First-principles data

DFT (r2SCAN) predicts that Ti6PtPb in F4132 has a total magnetic moment per formula unit of 0.00 Bohr magnetons.
rMS-RPBEl gives Pu3Sn in P4mm a total magnetic moment per formula unit of 0.00 Bohr magnetons.